DFT results

1. HfNiZr (Ima2): r²SCAN calculated band gap with spin-orbit coupling 0.00 eV
2. LiO4Os (P2/c): HSE calculated band gap with spin-orbit coupling 0.00 eV
3. N6NpSc5 (C2/m): r²SCAN calculated band gap with spin-orbit coupling 0.00 eV
4. Ge0.625Zn0.375Se (Pnma), randomly mixed alloy: HSE (remark: The cell didn't keep the structure that is given, since its atoms moved up to 1.7 Å from their sites and it was strained by 10%, so its values are those of a distorted form; The semilocal gap was 0.05 eV narrower at other k-points than at the end members' valleys, so the gap is too wide by about that) calculated band gap with spin-orbit coupling 1.54 eV
5. AuLa6Ni2 (Immm): r²SCAN calculated band gap with spin-orbit coupling 0.00 eV
6. Hg2PSb (R3m): r2SCAN+rVV10 calculated band gap with spin-orbit coupling 0.00 eV
7. S3Se2Sn6Te (C2/m): HSE calculated band gap with spin-orbit coupling 0.00 eV
8. AsBiPt (P213): HSE calculated band gap with spin-orbit coupling 0.00 eV